Task: estimate the GGA-PBEsol result for monoclinic Sn₂PbSiGe₄ (space group Pm, #6).
Answer: cell volume V 217.8 Å³ and number of atoms in the cell 8

Task: estimate the r²SCAN result for cubic Sc₃ZrP₄ (space group Pm3̄m, #221).
Answer: cell volume V 149.0 Å³ and number of atoms in the cell 8

Q: What does PET-OMat-S (machine-learned potential) give for Sc7P3 (space group P63mc)?
A: The conventional cell volume is 395.3 Å³ and the number of atoms in the cell is 20.

Task: estimate the GGA-PBE result for AlB2-type zirconium diboride.
Answer: unit cell volume 30.74 Å³, number of atoms in the cell 3 and volume per atom 10.25 Å³

Q: What does r²SCAN give for rhombohedral NaAuBr₂ (space group R3̄m, #166)?
A: The unit cell volume (hexagonal axes, Z = 3) is 301.8 Å³.

Task: estimate the GGA-PBEsol result for δ′-dititanium nitride.
Answer: unit cell volume 148.0 Å³, number of formula units Z 4 and volume per atom 12.33 Å³

Q: What does SevenNet-0 (machine-learned potential) give for tetragonal Ca₂PdO₂Cl₂ (space group I4/mmm, #139)?
A: The cell volume V (Z = 2) is 243.8 Å³.

Task: estimate the r²SCAN+rVV10 result for tetragonal CsZr₂Ti₄GaSi₉Te₂ (space group P4̄m2, #115).
Answer: volume of the conventional unit cell 342.4 Å³ and number of atoms in the cell 19

Task: estimate the r²SCAN+rVV10 result for monoclinic Ba₂Cu₄Zr₃S₁₀ (space group C2/m, #12).
Answer: unit cell volume (38 atoms) 833.3 Å³

Task: estimate the PET-MAD-S 1.6 (machine-learned potential) result for tetragonal tin dioxide (space group P4₂/nmc, #137).
Answer: volume of the conventional unit cell (Z = 2) 68.61 Å³ and volume per atom 11.43 Å³

Task: estimate the r²SCAN+rVV10 result for triclinic Bi₂RuO₅(O₂) (space group P1̄, #2).
Answer: unit cell volume (40 atoms) 551.2 Å³

Q: What does PET-OMat-S (machine-learned potential) give for tetragonal CoPt₅Ni₂ (space group I4/mmm, #139)?
A: The unit cell volume (Z = 2) is 224.4 Å³ and the volume per atom is 14.02 Å³.

Task: estimate the SCAN result for monoclinic In₄GaAl₃N₈ (space group Cm, #8).
Answer: unit cell volume 414.6 Å³ and number of formula units Z 2

Q: What does r²SCAN+rVV10 give for monoclinic La₆Ge₃SeS₂ (space group C2/m, #12)?
A: The volume of the unit cell (24 atoms) is 689.8 Å³ and the volume per atom is 28.74 Å³.

Task: estimate the PET-OMAD-S (machine-learned potential) result for monoclinic ordered WNbSi₁.₅Ge₀.₅ (space group Pm, #6).
Answer: volume of the unit cell (8 atoms) 124.3 Å³

Q: What does r²SCAN+rVV10 give for RbTlAl2Br8 (space group R-3)?
A: The volume of the conventional unit cell (hexagonal axes) is 1224 Å³ and the number of atoms in the cell is 36.